DFT results

crystal; symmetry; theory; estimated energy separation from the Ce³⁺ 5d state to the conduction band minimum [eV]
tetragonal strontium oxyorthosilicate; P4/ncc; r²SCAN+U, at the ground state's structure; 1.39
LaY3O6; R3; r²SCAN+U, at the ground state's structure; 0.47
monoclinic LiYSiO4; P2_1/c; r²SCAN+U, at the ground state's structure; 0.66